Ti on Ta's site in Rb2CuTaSe4 (Fddd) (in the growth that favours it most) was studied in r2SCAN+rVV10 with HSE06 band edges (remark: further charges may be stable), where its formation energy with Fermi level at valence band top (charge 0) equals 0.48 eV and its formation energy with Fermi level at valence band top (charge -1) equals 1.45 eV. Ba4Au3 (C2/m) was studied in r2SCAN meta-GGA, where its mean Bader basin volume (Ba) equals 38.8 Å³ and its mean Bader basin volume (Au) equals 47.2 Å³. A Zn-on-Sn substitution (Zn_Sn) in rutile SnO2 (P42/mnm) was studied in PBE0, where its transition level above valence band (+1/0) equals 0.88 eV, its transition level above valence band (0/-1) equals 1.38 eV and its transition level above valence band (-1/-2) equals 1.62 eV. The (110) surface of CaIn2SnBi2 (Pmc21) (12.7 Å film) was studied in HISS, where its calculated band gap equals 0.00 eV. Within r2SCAN+rVV10, Na6At5Cl (C2/m) is found to have a nearest neighbours (Na–Cl) of 2.95 Å and a nearest neighbours (Na–At) of 3.21 Å. Within r2SCAN meta-GGA, LiScO2 (I41/amd) is found to have an electron Frohlich coupling of 2.51, an electron polaron binding of 207 meV, an electron polaron mass of 1.3 m_e and a mean longitudinal polar phonon of 81 meV. Within r2SCAN meta-GGA, Sr4TiN4 (P-1) is found to have a mean Bader basin volume (Sr) of 18.9 Å³, a mean Bader basin volume (Ti) of 9.2 Å³ and a mean Bader basin volume (N) of 20.2 Å³. Within r2SCAN+U, Zn2CoTeO6 (C2/c) is found to have a rms displacement at 298 K (Zn, a) of 0.081 Å, a rms displacement at 298 K (Zn, b) of 0.081 Å, a rms displacement at 298 K (Zn, c) of 0.079 Å, a rms displacement at 298 K (Co, a) of 0.095 Å, a rms displacement at 298 K (Co, b) of 0.067 Å and a rms displacement at 298 K (Co, c) of 0.064 Å. Ti4GaAl5 (P4/m) was studied in r2SCAN meta-GGA, where its permittivity at 633 nm (ε1) equals 0.42 and its permittivity at 633 nm (ε2) equals 19. monoclinic V2O5(001) on monoclinic NdCuS2(001) was studied in r2SCAN+rVV10 with HSE06 band edges (remark: 4f levels left out), where its valence offset (film less substrate) equals -1.95 eV and its conduction offset (film less substrate) equals -1.19 eV. the BaGaN (20-1) surface (C2/m) (Ba-terminated, with Ga beneath) was studied in r2SCAN meta-GGA, where its tensile surface stress averaged over directions equals 0.1 N/m. Within r2SCAN shifted to the HSE06 gap, CeNp3O8 (Cmmm) is found to have a refractive index at 589 nm (along a) of 3.56, a refractive index at 589 nm (along b) of 3.59 and a refractive index at 589 nm (along c) of 2.97.